Computed values

rhombohedral La$_6$Ru$_2$IrAu (R3, rhombohedral) was studied in r²SCAN, where its optical absorption per unit volume of a small spherical particle in water between 400 and 700 nm equals 15 μm²/μm³ and its optical absorption per unit volume of a small spherical particle in water between 700 and 1350 nm equals 5.2 μm²/μm³.

The (001) face of orthorhombic W$_3$BC (Cmcm, orthorhombic) was studied in r²SCAN, where its surface energy σ equals 3.00 J/m^2.

K$_{Ba}$ in tetragonal BaMo$_4$O$_8$(PO$_4$)$_2$ (I$\bar{4}$2m, tetragonal) was studied in HSE06 (remark: further charges may be stable), where its (1-/0) CTL above the VBM equals 1.10 eV and its (1-/0) CTL below the CBM equals 2.12 eV.

Experiment gives CoTiO3 (R-3) a band gap of 2.28 eV. ilmenite CoTiO$_3$ (double counting: following, bands: pbesol, kelvin: 600) was studied in PBEsol+DMFT at 600 K, paramagnetic, where its calculated energy gap of the paramagnetic state from dynamical mean-field theory equals 3.0 eV, its largest screened local moment along one axis from paramagnetic DMFT equals 2.85 μB and its largest DMFT instantaneous local moment m$_{inst}$ along the spin quantisation axis equals 2.88 μB.